DFT results

Q: What does DFT (r2SCAN) give for orthorhombic Y4AlSi3 (yttrium aluminum silicide) in #25?
A: The energy above the ground-state hull is 8 meV atom⁻¹, the atomization energy per atom is 5.07 eV/atom, the DOS at the Fermi level is 0.57 per eV per atom, the unrenormalised electronic heat capacity coefficient is 10.80 mJ/(mol K²) and the theoretical density is 4.29 g/cm^3.

Task: estimate the PBEsol+DMFT result for Ru2CoPt4Cu in P4/mmm (-1.5% biaxial strain in the (001) plane, other dimensions held).
Answer: electronic specific heat coefficient 74.048 mJ/(mol K²)

Q: What does PBEsol+DMFT give for monoclinic Co-Pt-Cu compound CoPtCu2 in #12?
A: The electronic specific heat coefficient is 74.56 mJ/(mol K²).

Q: What does DFT (r2SCAN) give for hexagonal SrTiGe3 (strontium titanium germanide) in #194?
A: The energy above the ground-state hull is 76 meV atom⁻¹, the atomization energy per atom is 4.16 eV/atom, the DOS at the Fermi level is 0.45 per eV per atom, the unrenormalised electronic heat capacity coefficient is 5.25 mJ/(mol K²) and the theoretical density is 5.58 g/cm^3.

Task: estimate the DFT (r2SCAN) result for monoclinic Fe-Ni-Ir compound Fe2Ni3Ir5 in #12.
Answer: energy above the ground-state hull 31 meV atom⁻¹, atomization energy per atom 5.96 eV/atom, DOS at the Fermi level 0.74 per eV per atom, unrenormalised electronic heat capacity coefficient 17.5 mJ/(mol K²), theoretical density 16.21 g/cm^3 and E_form (SOC) -0.079 eV/atom

Task: estimate the DFT (r2SCAN) result for HfTi2Ni2Pd2As4 in Pm.
Answer: energy above the ground-state hull 13 meV atom⁻¹, atomization energy per atom 4.84 eV/atom, DOS at the Fermi level 0.14 per eV per atom, unrenormalised electronic heat capacity coefficient 3.7 mJ/(mol K²), theoretical density 8.49 g/cm^3 and E_form (SOC) -0.778 eV/atom

Task: estimate the PBEsol+DMFT at 600 K with a fixed double counting result for monoclinic Zr2TiC2 (zirconium titanium carbide) in #12.
Answer: proportion of states on the magnetic ions at the poorer edge of the DMFT band gap, defined as 0 if the gap is absent or set by a broad band 0.00 % and electronic heat capacity coefficient by DMFT 5.35 mJ/(mol K²)

Q: What does r²SCAN+rVV10 give for amorphous As40Te60 (remark: a learned potential made the glass)?
A: The phonon entropy Sph (T = 300 K) is 5.65 k_B per atom and the energy of zero-point motion is 20.6 meV atom⁻¹.